First-principles data

| compound | space group | system | method | remark | result |
|---|---|---|---|---|---|
| YSb3S6 | P21/m | - | r2SCAN+rVV10 | - | shear elastic modulus 20.2 GPa; modulus of elasticity in tension 50.7 GPa; Poisson's ratio 0.26; crystal density 4.40 g/cm^3; inverse volume compressibility 31.6 GPa; Ranganathan–Ostoja-Starzewski anisotropy index 1.4 |
| MnIr2Al4 | R-3m, #166 | (0001) slab | DFT-r2SCAN | on (0001), next to Al and Ir | activation barrier E_a for dissociative adsorption of H2(g) calculated with the r2SCAN functional 0.22 eV; r2SCAN TS energy for H2 dissociation relative to the gas-phase molecule and clean surface 0.22 eV; energy of dissociatively adsorbed H2 with adjacent fragments, using the r²SCAN functional -0.77 eV |
| CaCu2Al9 | I41/amd | - | DFT-r2SCAN | - | unscreened Drude plasma frequency ħω_p 4.63 eV; smallest eigenvalue of the unscreened plasma frequency tensor 3.92 eV; lowest plasmon energy ħω_pl 15.04 eV; −Re(ε)/Im(ε) at a wavelength of 633 nm 1.0; solar absorptance of an opaque sample 21 %; VLT (10 nm film) 13 % |
| C4H6FKN2O6S | P-1, #2 | conduction electrons | r2SCAN + spin-orbit coupling | The electrons are so heavy that they may hop rather than move in bands, which the calculation assumes | maximum S²σ/τ at 300 K 3.1 ×10¹⁰ W/(m K² s); maximum S²σ/τ at 600 K 2.4 ×10¹⁰ W/(m K² s); maximum S²σ/τ at 900 K 1.8 ×10¹⁰ W/(m K² s) |
| MnNi4Pt | F-43m | - | DFT-r2SCAN | - | real part ε_1 of the complex permittivity for 633 nm light -4.8; imaginary part of the dielectric function at 633 nm 27 |
| Fe2PdPt6 | C2/m, #12 | - | DFT-r2SCAN | - | net magnetic moment μ 1.0 μB/atom |
| C10H6Br2Cl4CuN2 | C2/c, #15 | - | r2SCAN+rVV10 | - | E_hull 255 meV atom⁻¹; cohesive energy 4.63 eV atom⁻¹; crystal density 2.35 g/cm^3 |
| Ag8In | I4/mmm | - | DFT-r2SCAN | - | shear elastic modulus 28 GPa; modulus of elasticity in tension 76 GPa |
| Bi3InTa4O16 | P2, #3 | - | DFT-r2SCAN | - | shear elastic modulus 45 GPa; modulus of elasticity in tension 117 GPa |
| SrZn2Sb2 | P-3m1 | Li on Zn's site, in the growth that favours it most | r2SCAN+rVV10 with HSE06 band edges | - | defect formation energy E^f for a mid-gap Fermi level -0.26 eV |
| K2Hg | P6_3/mmc, #194 | (20-23) slab | r2SCAN+rVV10 | - | WF 2.2 eV |
| Sr5Pd2Ge | I4/mcm, #140 | - | DFT-r2SCAN | - | magnetic moment on the germanium atom 0.03 μ_B |
| BeSeO3 | Pbca, #61 | - | DFT-r2SCAN | - | density-of-states mass of conduction electrons 4.5 mₑ; 300 K effective density of conduction-band states N_C 2.4e+20 cm⁻³; E_CB2 − E_CB1 0.00 eV; hole effective mass 3.3 mₑ; valence-band density-of-states effective mass 7.4 mₑ; N_v at 300 K 5.1e+20 cm⁻³ |
| CrMnNi2 | I4/mmm, #139 | - | DFT-r2SCAN | - | imaginary part of the interband dielectric function at 0.5 eV 42; imaginary part of the interband dielectric function at 0.75 eV 30; imaginary part of the interband dielectric function at 1 eV 30; imaginary part of the interband dielectric function at 1.25 eV 32; imaginary part of the interband dielectric function at 1.5 eV 34; imaginary part of the interband dielectric function at 2 eV 52 |
| Y4MgRu3 | P4/mmm, #123 | - | DFT-r2SCAN | - | imaginary part of the interband dielectric function at 0.5 eV 72; imaginary part of the interband dielectric function at 0.75 eV 33; imaginary part of the interband dielectric function at 1 eV 29; imaginary part of the interband dielectric function at 1.25 eV 26; imaginary part of the interband dielectric function at 1.5 eV 20; imaginary part of the interband dielectric function at 2 eV 16 |
| YAgSSe | R-3m, #166 | substitutional P on the S site (PS), sublattice concentration 1/8 | DFT-HSE06 | doubtful | computed largest gap near E_F 0.791 eV |
| V3Co | Pm-3n | Zn substituting for Co, 1 in 8 | DFT-r2SCAN | - | N(E) within ~0.4 eV of E_F 1.021 states/eV per atom |
| LiNdP4O12 | C2/c, #15 | - | DFT-r2SCAN | - | root-mean-square displacement of lithium atoms along a at 298 K 0.120 Å; square root of the b-axis mean-square displacement of Li at 298 K 0.101 Å; Li c-axis RMS displacement at 298 K 0.118 Å; root-mean-square displacement of neodymium atoms along a at 298 K 0.076 Å; square root of the b-axis mean-square displacement of Nd at 298 K 0.073 Å; Nd c-axis RMS displacement at 298 K 0.076 Å |
| P43212 ZnP2(001) on P42/mnm MgF2(110) | - | - | r2SCAN+rVV10 with HSE06 band edges | - | valence band offset of the film with respect to the substrate 6.13 eV; conduction band offset of the film with respect to the substrate -1.37 eV |
| HfTiSe4 | Imma, #74 | (1 1 0) slab, slab thickness = 10.3 Å | GAM | - | computed bandgap 0.3 eV |
| FeNi3Pt12 | P4/mmm, #123 | - | DFT-r2SCAN | - | Fe 3d partial density of states at the Fermi level per eV per Fe atom 0.50; Ni 3d partial density of states at the Fermi level per eV per Ni atom 2.02; Pt 5d partial density of states at the Fermi level per eV per Pt atom 1.00 |
| Zr4Co3Rh | Pm, #6 | - | DFT-r2SCAN | - | elastic constant C11 198 GPa; elastic constant C12 130 GPa; elastic constant C13 120 GPa; elastic constant C22 186 GPa; elastic constant C23 93.1 GPa; elastic constant C33 152 GPa |
| NaPrTe2 | Fd-3m | interstitial Na | DD-RSH-CAM | 4f levels left out | donor level (+1/0) above E_v 1.84 eV; donor level (+1/0) below E_c 0.02 eV |
| KSc(SeO3)2 | P6_3mc, #186 | - | DFT-r2SCAN | - | ab-plane effective electron mass 1.3 mₑ; electron effective mass along c 18 mₑ |